DFT results

CsH2Br3 (C2/c) by r²SCAN+rVV10 → formation energy -0.90 eV/atom
NaPu2F7 (R-3m) by r²SCAN+U → formation energy -3.91 eV/atom
orthorhombic manganese orthostannate (Pbam, #55) by r²SCAN+U → formation energy -1.98 eV/atom
hexagonal La$_3$Rh$_2$NiSn$_3$ (P$\bar{6}$2m, #189) by DFT (LDA) → formation energy -0.84 eV/atom